Simulation summary

Q: What does r²SCAN give for Ga₃BN₄ in Pmn2₁, no. 31?
A: The magnetic moment is 0.00 μB/formula unit.

Q: What does LDA give for AuNi₂ in P3̄m1, no. 164 (remark: another spin order may be lower)?
A: The magnetic moment is 1.13 μB/formula unit.

Q: What does r²SCAN give for Fe₉CeSi₄ in I4/mcm, no. 140?
A: The magnetic moment is 20.17 μB/formula unit.

Q: What does r²SCAN give for HfMoRu in P2/m?
A: The magnetic moment is 0.00 μB/formula unit.

Task: estimate the r²SCAN result for ScNaP₂S₆ in Fdd2, no. 43.
Answer: magnetic moment 0.00 μB/formula unit

Task: estimate the PBE+U result for Ga₃VBa₂O₈ in P2₁, no. 4 (remark: another spin order may be lower).
Answer: magnetic moment 2.00 μB/formula unit

Task: estimate the LDA result for NiCdO4 in Amm2.
Answer: magnetic moment 0.00 μB/formula unit

Q: What does r²SCAN give for EuNbN2 in Fd-3m?
A: The magnetic moment is 6.65 μB/formula unit.

Q: What does r2SCANh give for Zn₅SeS₄ in I4̄m2, no. 119?
A: The magnetic moment is 0.00 μB/formula unit.

Task: estimate the WC result for MoVF₆ in R3̄, no. 148.
Answer: magnetic moment 5.00 μB/formula unit

Q: What does r2SCAN+rVV10 give for BiPbSbO₆ in P312, no. 149?
A: The magnetic moment is 0.00 μB/formula unit.

Task: estimate the BEEF-vdW result for PdCoSrO₆ in P3̄1c, no. 163 (remark: another spin order may be lower).
Answer: magnetic moment 3.00 μB/formula unit